First-principles data

hybrid DFT (HSE06) predicts that CuRuZr4 [Cmmm] has a cell volume (Z = 2) of 229.3 Å³.